Crystal; Space group; Theory; Result
Li2EuPb; No. 225; DFT (r2SCAN); density of states at the Fermi energy including spin-orbit interaction 0.18 per eV per atom
ScZr14Ta; No. 38; DFT (r2SCAN); "density of states at the Fermi energy including spin-orbit interaction 1.16 per eV per atom; cohesive energy with SOC 5.53 eV per atom"
SnTe2 (tin ditelluride); No. 164; r2SCAN+rVV10; density of states at the Fermi energy including spin-orbit interaction 0.37 per eV per atom
BaNi5Sb3; No. 63; DFT (r2SCAN); density of states at the Fermi energy including spin-orbit interaction 0.55 per eV per atom
W2Mn2Fe2GaAl; No. 115; DFT (r2SCAN); density of states at the Fermi energy including spin-orbit interaction 0.29 per eV per atom
Ti2Pd8Au; No. 12; DFT (r2SCAN); density of states at the Fermi energy including spin-orbit interaction 0.58 per eV per atom
Zr5CBi3; No. 193; DFT (r2SCAN); density of states at the Fermi energy including spin-orbit interaction 0.62 per eV per atom
Ta4Ru5Zn; P4/mmm; DFT (r2SCAN); "density of states at the Fermi energy including spin-orbit interaction 0.62 per eV per atom; cohesive energy with SOC 6.62 eV per atom"
Cu2IrIn; No. 123; DFT (r2SCAN); density of states at the Fermi energy including spin-orbit interaction 0.29 per eV per atom
Hf6RuRh5; No. 65; DFT (r2SCAN); "density of states at the Fermi energy including spin-orbit interaction 0.85 per eV per atom; cohesive energy with SOC 6.58 eV per atom"
Ru2PtAl3; No. 123; DFT (r2SCAN); "density of states at the Fermi energy including spin-orbit interaction 0.39 per eV per atom; cohesive energy with SOC 5.57 eV per atom"
Ti5Rh4Pt; No. 123; DFT (r2SCAN); "density of states at the Fermi energy including spin-orbit interaction 0.81 per eV per atom; cohesive energy with SOC 5.76 eV per atom"